compound  space group  functional  result
inverse Heusler Mn$_{2}$RuSn  -  hybrid DFT (HSE06)  unit cell volume (16 atoms) 256.6 Å³
monoclinic GaBiO$_{2}$  C2/m  MACE-MPA-0 (machine-learned potential)  unit cell volume (Z = 2) 119.8 Å³